Simulation summary

* Sn₅Ge₃Br₁₆ in No. 8: r2SCAN+rVV10 cell volume V (48 atoms) 1615 Å³, volume per atom 33.64 Å³